Task: estimate the DFT (r2SCAN) result for ZnIn2GeN4 (space group I-42m) (at 300 K).
Answer: frequency below which phonons contribute 50% of κL 69 cm-1 and frequency below which phonons contribute 90% of κL 131 cm-1

Task: estimate the DFT (r2SCAN) result for δ-Al3Ni2 (T = 300 K).
Answer: frequency below which phonons contribute 50% of κL 101 cm-1 and frequency below which phonons contribute 90% of κL 196 cm-1